## K2HgGeCl6 in R3
r2SCAN+rVV10 results
valence-band separation Ev1 − Ev2: 1.55 eV

## Ba2CaCrO6 in Fm-3m
r2SCAN meta-GGA results
valence-band separation Ev1 − Ev2: 0.00 eV

## K2SbClF6 in P1
r2SCAN meta-GGA results
valence-band separation Ev1 − Ev2: 0.12 eV

## Cu3NbSeS3 in R3m
r2SCAN meta-GGA results
valence-band separation Ev1 − Ev2: 0.00 eV